Computed values

Q: What does HSE06+SOC give for positive charge carriers (holes) in Ir₂S₃ in Pbcn, orthorhombic?
A: The maximum S²σ/τ at 300 K is 6.7 ×10¹⁰ W/(m K² s), the maximum S²σ/τ at 600 K is 20 ×10¹⁰ W/(m K² s) and the maximum S²σ/τ at 900 K is 33 ×10¹⁰ W/(m K² s).

Task: estimate the DFT (r2SCAN) result for O₄ScTa in C2/c, monoclinic.
Answer: mean Bader atomic volume of scandium 8.4 Å³, mean Bader atomic volume of tantalum 9.2 Å³ and mean Bader atomic volume of oxygen 12.1 Å³